First-principles data

When C7H4N3OTl (P-1, triclinic) is calculated with r2SCAN+rVV10, the 6s orbital population per Tl atom (occupied states) is 1.9, the occupied Tl 6s band center relative to the valence band maximum is -3.46 eV, the 6p orbital population per Tl atom (occupied states) is 0.6, the occupied Tl 6p band center relative to the valence band maximum is -3.69 eV, the 2p orbital population per C atom (occupied states) is 2.6 and the occupied C 2p band center relative to the valence band maximum is -5.60 eV.

When Rb2Hg2Te2Se (C2/m) is calculated with r2SCAN+rVV10, the 4p orbital population per Rb atom (occupied states) is 6.0, the occupied Rb 4p band center relative to the valence band maximum is -10.93 eV, the 5d orbital population per Hg atom (occupied states) is 10, the occupied Hg 5d band center relative to the valence band maximum is -6.75 eV, the 5s orbital population per Te atom (occupied states) is 1.9 and the occupied Te 5s band center relative to the valence band maximum is -10.74 eV.

When O4PbS (Pnma, orthorhombic) is calculated with r2SCAN, the 6s orbital population per Pb atom (occupied states) is 1.9, the occupied Pb 6s band center relative to the valence band maximum is -4.82 eV, the 6p orbital population per Pb atom (occupied states) is 0.8, the occupied Pb 6p band center relative to the valence band maximum is -4.14 eV, the 3p orbital population per S atom (occupied states) is 1.2 and the occupied S 3p band center relative to the valence band maximum is -6.04 eV.

We ran r2SCAN on Ni14TiW (P4/mmm, tetragonal) and found that its 3d orbital population per Ti atom (occupied states) is 3.0, its normalized first moment of the occupied Ti 3d projected density of states about E_F is -2.91 eV, its 5d orbital population per W atom (occupied states) is 5.1, its normalized first moment of the occupied W 5d projected density of states about E_F is -3.86 eV, its 3d orbital population per Ni atom (occupied states) is 8.8 and its normalized first moment of the occupied Ni 3d projected density of states about E_F is -2.22 eV.

When IrNi2Te6 (P-31m, trigonal) is calculated with r2SCAN+rVV10, the 3d orbital population per Ni atom (occupied states) is 8.8, the normalized first moment of the occupied Ni 3d projected density of states about E_F is -2.53 eV, the 5d orbital population per Ir atom (occupied states) is 8.1, the normalized first moment of the occupied Ir 5d projected density of states about E_F is -3.02 eV, the 5s orbital population per Te atom (occupied states) is 1.9 and the normalized first moment of the occupied Te 5s projected density of states about E_F is -11.74 eV.

When C16H12BrNO5S (P-1, triclinic) is calculated with r2SCAN+rVV10, the 2p orbital population per N atom (occupied states) is 3.5, the occupied N 2p band center relative to the valence band maximum is -5.25 eV, the 3p orbital population per S atom (occupied states) is 1.6, the occupied S 3p band center relative to the valence band maximum is -7.68 eV, the 4p orbital population per Br atom (occupied states) is 5.0 and the occupied Br 4p band center relative to the valence band maximum is -2.31 eV.

We ran r2SCAN on Co3RhSb4 (P2/m, monoclinic) and found that its 3d orbital population per Co atom (occupied states) is 8.0, its normalized first moment of the occupied Co 3d projected density of states about E_F is -1.72 eV, its 4d orbital population per Rh atom (occupied states) is 8.5, its normalized first moment of the occupied Rh 4d projected density of states about E_F is -2.96 eV, its 5s orbital population per Sb atom (occupied states) is 1.6 and its normalized first moment of the occupied Sb 5s projected density of states about E_F is -9.98 eV.

We ran r2SCAN+rVV10 on C12H6Br4O4S (C2/c, monoclinic) and found that its 2p orbital population per C atom (occupied states) is 2.6, its occupied C 2p band center relative to the valence band maximum is -5.25 eV, its 1s orbital population per H atom (occupied states) is 0.5, its occupied H 1s band center relative to the valence band maximum is -6.65 eV, its 2p orbital population per O atom (occupied states) is 4.7 and its occupied O 2p band center relative to the valence band maximum is -4.43 eV.